{"formula": "hexagonal intermetallic BaTl₂", "sg": "No. 194", "xc": "MACE-MPA-0 (machine-learned potential)", "unit cell volume (6 atoms) [Å³]": 212.4}